{"compound": "Zr3Pt4", "space_group": "R-3, #148", "system": "neutral V_Zr, zirconium chemical potential at its upper limit", "method": "r2SCAN", "energy of formation [eV]": 3.19}
{"compound": "Na7Nb8O24", "space_group": "R3, #146", "system": "neutral V_O, oxygen chemical potential at its upper limit", "method": "r2SCAN", "energy of formation [eV]": -0.84}
{"compound": "Ti2N2O", "space_group": "P1, #1", "system": "neutral V_N (site 4 of 6), supercell size: 30 atoms, reference: pure elements", "method": "MACE-MPA-0+D3(BJ) (machine-learned potential)", "energy of formation [eV]": 0.76}
{"compound": "BaFeS2O8", "space_group": "P-3, #147", "system": "neutral V_O (3-fold site), supercell size: 36 atoms, reference: pure elements", "method": "HSE06", "energy of formation [eV]": 2.78}
{"compound": "NbOsSi", "space_group": "Pnma", "system": "neutral Os vacancy, Os-rich", "method": "r2SCAN", "energy of formation [eV]": 1.93}
{"compound": "Ti2Ru", "space_group": "P4/mmm", "system": "neutral Ti vacancy (13-fold site), 24-atom cell, Ti-rich", "method": "PBEsol", "energy of formation [eV]": 3.17}
{"compound": "Ba3Sr2Al5Sn", "space_group": "P-6m2", "system": "neutral Sr vacancy, 33-atom cell, from the pure elements", "method": "SevenNet-0 (machine-learned potential)", "energy of formation [eV]": 1.04}
{"compound": "TaCl3Br", "space_group": "Immm, #71", "system": "neutral V_Br, supercell size: 30 atoms, reference: pure elements", "method": "rVV10", "energy of formation [eV]": 3.79}
{"compound": "HfAt4", "space_group": "P-1", "system": "neutral Hf vacancy, 30-atom cell, Hf-rich", "method": "rVV10", "energy of formation [eV]": 3.83}
{"compound": "K4Cu2AsSb", "space_group": "Amm2", "system": "neutral K vacancy (site 2 of 2), 32-atom cell, from the pure elements", "method": "PBEsol", "energy of formation [eV]": 1.41}
{"compound": "CaTiIr2Ge", "space_group": "I-4m2, #119", "system": "neutral V_Ti, supercell size: 25 atoms, reference: pure elements", "method": "r2SCAN", "energy of formation [eV]": 2.72}
{"compound": "AgAl3As2Se2", "space_group": "P-4m2, #115", "system": "neutral V_Se, selenium chemical potential at its upper limit", "method": "r2SCAN", "energy of formation [eV]": 2.67}